Simulation summary

When CaOHI (C2/m) is calculated with r2SCAN+rVV10, the density is 3.71 g/cm³, the energy above competing phases is -57 meV/atom and the cohesive energy is 4.25 eV/atom.